First-principles data

formula  symmetry  system  theory  remark  result
ordered Mg0.25Cd0.75Se  P-43m  Li_Cd  r2SCAN+rVV10 with HSE06 band edges  further charges may be stable  emission FWHM at room temperature for electron capture in charge state 0 0.43 eV
La3Rh7As4  C2/m  -  r2SCAN meta-GGA  -  4s-projected electron count per As site in the occupied bands 1.5; occupied As 4s band center relative to the Fermi level -11.90 eV; 4p-projected electron count per As site in the occupied bands 3.4; occupied As 4p band center relative to the Fermi level -4.35 eV
MnNi6Sb  P-6m2  -  r2SCAN meta-GGA  -  average volume per atom 12.0 A^3/atom
TiGeO4  Cmmm  -  r2SCAN+SOC  -  undoped Seebeck coefficient at 900 K in the density-of-states scattering model -764 μV K⁻¹
V12Pt3Si  Pmmm  -  r2SCAN meta-GGA  -  CIELAB lightness L* 86; a* -2; b* 4; chroma C* 4
Ho2Zn(SO4)2(TeO3)2  P-1  -  r2SCAN meta-GGA  -  5d-projected electron count per Ho site in the occupied bands 1.1; centroid of the occupied Ho 5d PDOS (E_VBM = 0) -3.62 eV; 3d-projected electron count per Zn site in the occupied bands 9.9; centroid of the occupied Zn 3d PDOS (E_VBM = 0) -3.97 eV; 5s-projected electron count per Te site in the occupied bands 1.3; centroid of the occupied Te 5s PDOS (E_VBM = 0) -7.77 eV
CaAuAs  P63/mmc  -  r2SCAN meta-GGA  -  magnitude of CQ(As) 117 MHz; highest As NQR frequency 58.3 MHz
Tl2RuCl4F2  C2/m  -  r2SCAN+rVV10  -  largest sphere-integrated spin magnetisation 1.11 μ_B
CsAgPaSe3  Cmcm  -  r2SCAN+rVV10  -  average volume per atom 30.4 A^3/atom
(210) ordered In0.25Al0.75P surface  P-43m  a half-occupied layer of Al termination above P, Al (out of InAl) and P, from the bulk band edges  r2SCAN meta-GGA  -  E_vac − E_VBM 6.15 eV
SmBiTe3  R3m  -  r2SCAN+rVV10  -  enthalpy of formation -0.95 eV per atom
ordered Hg0.75Zn0.25S  P-43m  -  r2SCAN+rVV10  -  shear modulus 17 GPa; elastic modulus 46 GPa